First-principles data

Ba2MgSi2O7 [P-421m], (101) surface by DFT (r2SCAN) -> E_vac − E_VBM 5.23 eV
RbLiS [P-6m2] by MS2 -> E_f -1.25 eV/atom